## Zr₆B₂CS₃ (C2/m)
PET-OMat-S (machine-learned potential) results
volume of the unit cell (Z = 2): 387.8 Å³

## IrIn₆ (P4/mmm)
r2SCAN meta-GGA results
unit-cell volume: 168.3 Å³
number of formula units Z: 1
volume per atom: 24.05 Å³

## Ca₅Si₂N₆ (C2/c)
r2SCAN meta-GGA results
unit-cell volume: 737.4 Å³
number of atoms in the cell: 52
volume per atom: 14.18 Å³

## CaAg2Se2 (P-3m1)
PBEsol+D3(BJ) results
volume of the unit cell (5 atoms): 108.2 Å³

## YScInN₃ (P3m1)
GGA-PBEsol results
cell volume (Z = 1): 75.67 Å³

## In₄Al₂As₃Sb₃ (Cm)
GGA-PBE results
unit cell volume: 731.9 Å³
number of atoms in the cell: 24
volume per atom: 30.50 Å³

## MnCo₆Sb (P6̄m2)
r2SCAN meta-GGA results
volume of the conventional unit cell (8 atoms): 98.16 Å³
volume per atom: 12.27 Å³

## InGa₃Sb₃As (P3m1)
PET-OMat-S (machine-learned potential) results
volume of the unit cell (8 atoms): 240.9 Å³
volume per atom: 30.11 Å³